DFT results

DFT (r2SCAN) gives monoclinic KNa2PO3S (Cm, monoclinic) an electron effective mass of 0.43 mₑ.
DFT-PBEsol gives Ca5N2SeS (Cm) an electron effective mass of 0.31 mₑ.
r2SCAN+rVV10 gives InSnSe3 (P-31m) an electron effective mass of 0.13 mₑ.
r2SCAN+rVV10 predicts that Fr4CdBi2 (R-3m) has an electron effective mass of 0.20 mₑ.
hybrid DFT (HSE06) predicts that tetragonal ZnAl2SnN4 (I-42m, tetragonal) has an electron effective mass of 0.23 mₑ.
r2SCAN+rVV10 gives C15H15NO4S (P-1) an electron effective mass of 11.00 mₑ.
DFT (r2SCAN) predicts that YPTe (Pnma) has an electron effective mass of 0.49 mₑ.
HLE16 predicts that orthorhombic Cs3AgH4 (Imm2, orthorhombic) (remark: doubtful) has an electron effective mass of 1.12 mₑ.